With r²SCAN, we obtain for Ba2Ag(PO4)2 [C2/m] a constant-volume specific heat (Cv, 298 K) of 0.403 kJ/(kg K).
Calculations on Rb2Sc2UTe6 [C2/m] with r2SCAN+rVV10 yield an E above hull of 18 meV per atom, an E_coh of 4.17 eV atom⁻¹ and a mass density of 5.11 g/cc.
With r²SCAN, we obtain for BaMgNiGa2 [P4/mmm] a Ba 5d contribution to N(E_F) in states per eV per Ba atom of 0.55, a Ni 3d contribution to N(E_F) in states per eV per Ni atom of 0.39, a Ga 4s contribution to N(E_F) in states per eV per Ga atom of 0.023 and a Ga 4p contribution to N(E_F) in states per eV per Ga atom of 0.32.
Calculations on Sc5ZrP6 [C2/m] with r²SCAN yield a ħω_p (intraband, unscreened) of 3.71 eV, a minimum unscreened plasma energy over polarizations of 3.63 eV, an energy of the lowest plasmon mode of 17.88 eV, a total solar absorptance of an opaque surface of 58 %, a visible transmittance T_vis at a film thickness of 10 nm of 31 % and a hyperbolic spectral bandwidth Δ(ħω) of 0.00 eV.